According to DFT-HSE06, the P 2p3/2 core level of alpha-ZnP2 (P43212) has a VBM-referenced binding energy (BE) of 128.46 eV.
At the DFT-HSE06 level, the Ag 3d5/2 core level of BaAgAs (No. 194) shows a VBM-referenced binding energy (BE) of 366.88 eV.
According to DFT-r2SCAN, the Mg 2p core level of chalcopyrite MgSiAs₂ (No. 122) (reference: magnesium, in space group 194) has a VBM-referenced binding energy (BE) of 49.43 eV, a core-level ΔEb of -0.07 eV, a core-level shift excluding final-state screening of -0.88 eV and a final-state screening contribution to the chemical shift of 0.81 eV.
At the DFT-HSE06 level, the Cd 3d5/2 core level of alpha-CdP₂ shows a VBM-referenced binding energy (BE) of 401.95 eV.
According to DFT-r2SCAN, the Cd 3d core level of ordered Mg₀.₅Cd₀.₅Te (No. 160) (reference: cadmium, in space group 194) has a VBM-referenced binding energy (BE) of 404.48 eV, a core-level ΔEb of -0.72 eV, a core-level shift excluding final-state screening of -1.61 eV and a final-state screening contribution to the chemical shift of 0.90 eV.
According to DFT-HSE06, the As 3d5/2 core level of AsS₂ (No. 4) has a VBM-referenced binding energy (BE) of 41.41 eV.
According to DFT-r2SCAN, the Sc 2p core level of rock-salt ScN (Fm-3m) (reference: scandium, in space group 194) has a VBM-referenced binding energy (BE) of 398.54 eV, a core-level ΔEb of 0.24 eV, a core-level shift excluding final-state screening of -1.49 eV and a final-state screening contribution to the chemical shift of 1.73 eV.
At the DFT-r2SCAN level, the Cd 3d core level of wurtzite CdS (No. 186) (reference: cadmium, in space group 194) shows a VBM-referenced binding energy (BE) of 404.03 eV, a core-level ΔEb of -1.17 eV, a core-level shift excluding final-state screening of -2.34 eV and a final-state screening contribution to the chemical shift of 1.17 eV.
According to DFT-r2SCAN, the Si 2p core level of Zn2SiO5 (Imm2) (reference: silicon, in space group 227) has a VBM-referenced binding energy (BE) of 100.52 eV, a core-level ΔEb of 1.73 eV, a core-level shift excluding final-state screening of -0.60 eV and a final-state screening contribution to the chemical shift of 2.33 eV.
At the DFT-HSE06 level, the O 1s core level of c-In₂O₃ shows a VBM-referenced binding energy (BE) of 526.40 eV.
At the DFT-HSE06 level, the As 3d5/2 core level of AuAsO₄ (No. 15) shows a VBM-referenced binding energy (BE) of 41.69 eV.
At the DFT-r2SCAN level, the Zn 2p core level of ordered ZnSn₀.₅Si₀.₅As₂ (No. 82) (reference: zinc, in space group 194) shows a VBM-referenced binding energy (BE) of 1021.42 eV, a core-level ΔEb of -0.38 eV, a core-level shift excluding final-state screening of -1.00 eV and a final-state screening contribution to the chemical shift of 0.61 eV.